r2SCAN predicts that Sc₄FeCo₃ intermetallic [I4/mmm, no. 139] has a convex hull distance ΔE_hull of 78 meV per atom, a cohesive energy of 4.55 eV per atom, a DOS at the Fermi level of 0.33 per eV per atom, a bare linear specific-heat coefficient γ_b of 6.32 mJ/(mol K²) and a D_calc of 5.43 g/cc. r2SCAN gives HfTaW₄ intermetallic [F-43m, no. 216] a convex hull distance ΔE_hull of 71 meV per atom, a cohesive energy of 7.77 eV per atom, a DOS at the Fermi level of 0.41 per eV per atom, a bare linear specific-heat coefficient γ_b of 5.82 mJ/(mol K²), a D_calc of 17.12 g/cc and a ΔE_f with SOC of -0.069 eV per atom. r2SCAN predicts that Sc₆MnBi₂ intermetallic [P-62m, no. 189] has a convex hull distance ΔE_hull of 0.0 meV per atom, a cohesive energy of 4.05 eV per atom, a DOS at the Fermi level of 0.43 per eV per atom, a bare linear specific-heat coefficient γ_b of 9.18 mJ/(mol K²), a D_calc of 5.76 g/cc and a ΔE_f with SOC of -0.478 eV per atom. r2SCAN predicts that Y₆Ni₂Bi intermetallic [Immm, no. 71] has a convex hull distance ΔE_hull of 58 meV per atom, a cohesive energy of 4.42 eV per atom, a DOS at the Fermi level of 0.85 per eV per atom, a bare linear specific-heat coefficient γ_b of 18.09 mJ/(mol K²), a D_calc of 5.99 g/cc and a ΔE_f with SOC of -0.380 eV per atom. r2SCAN gives La₂Ag₃AuSn₄ intermetallic [P-4m2, no. 115] a convex hull distance ΔE_hull of 30 meV per atom, a cohesive energy of 3.79 eV per atom, a DOS at the Fermi level of 0.42 per eV per atom, a bare linear specific-heat coefficient γ_b of 9.9 mJ/(mol K²), a D_calc of 8.60 g/cc and a ΔE_f with SOC of -0.499 eV per atom. r2SCAN predicts that Ti₂Nb₁₀InSn₃ intermetallic [Pmmm, no. 47] has a convex hull distance ΔE_hull of 27 meV per atom, a cohesive energy of 5.56 eV per atom, a DOS at the Fermi level of 1.31 per eV per atom, a bare linear specific-heat coefficient γ_b of 49.3 mJ/(mol K²), a D_calc of 8.37 g/cc and a ΔE_f with SOC of -0.198 eV per atom. r2SCAN predicts that Rh₄Si₃Sb [Pm, no. 6] has a convex hull distance ΔE_hull of 74 meV per atom, a cohesive energy of 5.50 eV per atom, a DOS at the Fermi level of 0.20 per eV per atom, a bare linear specific-heat coefficient γ_b of 3.76 mJ/(mol K²), a D_calc of 8.48 g/cc and a ΔE_f with SOC of -0.707 eV per atom. r2SCAN gives Ba2PdZn3Sn4 [P-4m2] a convex hull distance ΔE_hull of 51 meV per atom, a cohesive energy of 3.08 eV per atom, a DOS at the Fermi level of 0.41 per eV per atom, a bare linear specific-heat coefficient γ_b of 9.6 mJ/(mol K²), a D_calc of 6.90 g/cc and a ΔE_f with SOC of -0.516 eV per atom. r2SCAN gives the barium ruthenium oxide Ba₃Ru₂O₇ [I4/mmm, no. 139] a convex hull distance ΔE_hull of 10 meV per atom, a cohesive energy of 5.41 eV per atom, a DOS at the Fermi level of 0.17 per eV per atom, a bare linear specific-heat coefficient γ_b of 4.8 mJ/(mol K²) and a D_calc of 6.99 g/cc. r2SCAN gives Mg₃PtBi intermetallic [P2₁/m, no. 11] a convex hull distance ΔE_hull of 91 meV per atom, a cohesive energy of 3.10 eV per atom, a DOS at the Fermi level of 0.25 per eV per atom, a bare linear specific-heat coefficient γ_b of 3.00 mJ/(mol K²), a D_calc of 6.99 g/cc and a ΔE_f with SOC of -0.453 eV per atom. r2SCAN gives MgTiIrCu intermetallic [F-43m, no. 216] a convex hull distance ΔE_hull of 70 meV per atom, a cohesive energy of 4.82 eV per atom, a DOS at the Fermi level of 0.56 per eV per atom, a bare linear specific-heat coefficient γ_b of 5.28 mJ/(mol K²), a D_calc of 9.35 g/cc and a ΔE_f with SOC of -0.456 eV per atom. r2SCAN gives the barium iron germanide BaFeGe₃ [I4mm, no. 107] a convex hull distance ΔE_hull of 180 meV per atom, a cohesive energy of 3.89 eV per atom, a DOS at the Fermi level of 0.37 per eV per atom, a bare linear specific-heat coefficient γ_b of 4.40 mJ/(mol K²) and a D_calc of 6.39 g/cc. r2SCAN gives Y₈P₃NS₄ [R-3m, no. 166] a convex hull distance ΔE_hull of 54 meV per atom, a cohesive energy of 5.82 eV per atom, a DOS at the Fermi level of 0.27 per eV per atom, a bare linear specific-heat coefficient γ_b of 10.2 mJ/(mol K²) and a D_calc of 4.67 g/cc. r2SCAN gives PtAgAu₆ intermetallic [P4/mmm, no. 123] a convex hull distance ΔE_hull of 10 meV per atom, a cohesive energy of 3.66 eV per atom, a DOS at the Fermi level of 0.26 per eV per atom, a bare linear specific-heat coefficient γ_b of 4.96 mJ/(mol K²), a D_calc of 17.95 g/cc and a ΔE_f with SOC of -0.019 eV per atom. r2SCAN predicts that Nb₂Co₃Pt₄ intermetallic [C2/m, no. 12] has a convex hull distance ΔE_hull of 69 meV per atom, a cohesive energy of 5.97 eV per atom, a DOS at the Fermi level of 0.45 per eV per atom, a bare linear specific-heat coefficient γ_b of 9.54 mJ/(mol K²), a D_calc of 14.63 g/cc and a ΔE_f with SOC of -0.438 eV per atom. r2SCAN gives Y₃Au₂Ga₇ intermetallic [Cmmm, no. 65] a convex hull distance ΔE_hull of 46 meV per atom, a cohesive energy of 3.90 eV per atom, a DOS at the Fermi level of 0.39 per eV per atom, a bare linear specific-heat coefficient γ_b of 11.2 mJ/(mol K²), a D_calc of 8.02 g/cc and a ΔE_f with SOC of -0.661 eV per atom.